Compound; Space group; Functional; Remark; Result
tetragonal InAl3N4; I-42m, #121; r2SCAN+rVV10; -; "cell volume V 183.7 Å³; number of formula units Z 2; volume per atom 11.48 Å³"
Zn3GeO4; Cm; PBEsol; -; "conventional cell volume 203.6 Å³; number of formula units Z 2"
C12H32N2O9; C2; rVV10; doubtful; unit-cell volume (110 atoms) 868.4 Å³
rhombohedral Ni3UO6; R-3, #148; r2SCAN+rVV10; -; "volume of the conventional unit cell (hexagonal axes, 30 atoms) 337.8 Å³; volume per atom 11.26 Å³"
tetragonal NiCu2Hg; P4/mmm, #123; PBE; -; "unit-cell volume 55.33 Å³; number of atoms in the cell 4"
cubic KNaF2; Fd-3m, #227; PBEsol; -; "unit cell volume (64 atoms) 985.0 Å³; volume per atom 15.39 Å³"
tetragonal Na2La2AsCl5; I4/mmm, #139; PET-OMat-S+D3(BJ) (machine-learned potential); -; volume of the unit cell (Z = 2) 619.8 Å³
1T-titanium diselenide; P-3m1, #164; BEEF-vdW; -; "cell volume 72.27 Å³; number of formula units Z 1; volume per atom 24.09 Å³"
monoclinic Zn3GeO5; P21, #4; r2SCAN; -; volume of the unit cell (36 atoms) 457.6 Å³
rhombohedral NbSTe; R3m, #160; PBE+D3(BJ); -; "unit-cell volume (hexagonal axes) 198.4 Å³; number of formula units Z 3"
tetragonal CaAg2AlS4; I-42m, #121; SevenNet-0 (machine-learned potential); -; "unit cell volume 339.0 Å³; number of atoms in the cell 16"
hexagonal SrAuBi; P63/mmc, #194; TPSS; -; "unit cell volume 180.7 Å³; number of atoms in the cell 6"